1. Sr2LuRuO6 in P21/c: r2SCAN average on-site plus induced spin moment μs per Ru 2.91 μB
2. V3WSe8 in Cm, at 600 K: r2SCAN+rVV10 median speed of heat-carrying phonons along the lowest-κ direction 1.3 km s⁻¹, τ_median of heat carriers along the axis of smallest κ 37 ps
3. brownmillerite Sr2In2O5 in Ima2, Sr vacancy: r2SCAN with HSE06 band edges (remark: further charges may be stable) zero-phonon line energy E_ZPL for capture of an electron by the defect with charge -1 1.72 eV, reorganisation energy λ for electron capture by a centre of charge -1 0.86 eV, average vibrational quantum for electron capture by a centre of charge -1 46 meV, S (Huang–Rhys, lower bound) for e⁻ capture at q = -1 18.9, classical electron capture barrier ΔEb (initial charge -1) 0.21 eV, Eem (radiative e⁻ capture, initial charge -1) 0.85 eV
4. TiIrAl₅ in P4/mmm, No. 123: r2SCAN shear modulus G 72.4 GPa, Young's modulus of elasticity 183 GPa, Poisson's ratio σ 0.26, density 5.51 g/cc, modulus of hydrostatic compression 128 GPa, universal anisotropy index A^U 0.18
5. BaMgCu₂ in R-3m, No. 166: HSE06 (remark: without LO-TO splitting) highest-frequency Γ mode without LO–TO splitting 259 cm-1
6. YZnGe in P6₃/mmc, No. 194: r2SCAN + SOC (remark: The undoped crystal's own electrons and holes change the coefficient by 10 μV/K or more up to 10²¹ per cm³ at 300 K, up to 10²¹ at 600 K and up to 10²¹ at 900 K, and the second set's often at heavier doping and lower temperature too. Those values, of which some even have their sign reversed, hang on the overlap, and on giving electrons and holes the same relaxation time. r2SCAN can close a real gap. HSE06 gives these bands no gap) intrinsic Seebeck coefficient at 600 K -13 μV K⁻¹, intrinsic Seebeck coefficient at 900 K -17 μV K⁻¹
7. LiMgH₃ in R3c, No. 161: r2SCAN+D3(BJ) εs 10
8. Nb₂FeB₂ in Immm, No. 71: r2SCAN cell volume per atom 11 A^3/atom
9. BaFe₂OS₂ in Pmmn, No. 59: r2SCAN and HSE06 electronic dielectric constant 6.22, ionic permittivity 6.95, real part of the refractive index 2.49, Δn 0.639, below-bandgap Fresnel reflectance 0.183, electronic dipole polarizability 18.5 Å³ per formula unit
10. C₁₀H₁₆N₂O₄ in P2₁/c, No. 14: r2SCAN+rVV10 E above hull 155 meV atom⁻¹, cohesive energy 4.59 eV/atom, density 1.37 g/cc
11. CuInPuS₃ in Cmcm, No. 63: r2SCAN formation energy per atom -1.1 eV/atom
12. ZrPd₆Zn₅ in Cmmm, No. 65: r2SCAN Zr 4d PDOS at EF (states/eV/Zr atom) 0.74, Pd 4d PDOS at EF (states/eV/Pd atom) 0.13, Zn 3d PDOS at EF (states/eV/Zn atom) 0.006